Calculated properties

[GGA-PBEsol] CuIn (P63/mmc), under uniaxial strain of -3% in the [1-100] direction (remark: doubtful: the k-mesh, or the interpolation on it, may be too coarse; without LO-TO splitting): highest optical phonon frequency at Γ = 242 cm-1
[r²SCAN] D022 NbPd3 (remark: without LO-TO splitting): highest optical phonon frequency at Γ = 207 cm-1
[rVV10] SnGe5P6 (Cm) (remark: without LO-TO splitting): highest optical phonon frequency at Γ = 345 cm-1
[r²SCAN] K3YSi2O7 (P63/mmc) (remark: has imaginary modes; without LO-TO splitting): highest optical phonon frequency at Γ = 1106 cm-1
[r²SCAN] BaGaSnH (P3m1) (remark: without LO-TO splitting): highest optical phonon frequency at Γ = 1229 cm-1
[EAM (force field)] Mg6Pd2Cu (P-3m1) (remark: without LO-TO splitting): highest optical phonon frequency at Γ = 324 cm-1
[GGA-PBEsol] ordered Mg0.5Zn0.5RhGa (P-3m1) (remark: without LO-TO splitting): highest optical phonon frequency at Γ = 321 cm-1
[r²SCAN] BiB2O4(OH) (P31) (remark: without LO-TO splitting): highest optical phonon frequency at Γ = 3575 cm-1
[HSE] NiSn (Pm-3m) (remark: without LO-TO splitting): highest optical phonon frequency at Γ = 124 cm-1
[MACE-MPA-0 (machine-learned potential)] TiTaIn2 (P4/mmm) (remark: without LO-TO splitting): highest optical phonon frequency at Γ = 188 cm-1
[MACE-MPA-0 (machine-learned potential)] ordered HgSe0.6Te0.4 (R3m) (remark: without LO-TO splitting): highest optical phonon frequency at Γ = 153 cm-1
[SevenNet-l3i5 (machine-learned potential)] Mg2Co2Ge (P4/mbm) (remark: without LO-TO splitting): highest optical phonon frequency at Γ = 275 cm-1
[r²SCAN] AgSeO4 (C2/c) (remark: without LO-TO splitting): highest optical phonon frequency at Γ = 865 cm-1
[HSE] La5LuIn2N2 (I4/mmm) (remark: without LO-TO splitting): highest optical phonon frequency at Γ = 397 cm-1
[GGA-PBEsol] Fe7Al2 (P-3m1), +1.2% biaxial strain in the (0001) plane (remark: without LO-TO splitting): highest optical phonon frequency at Γ = 359 cm-1
[PET-OMat-S (machine-learned potential)] Lu2SSe2 (Immm) (remark: without LO-TO splitting): highest optical phonon frequency at Γ = 267 cm-1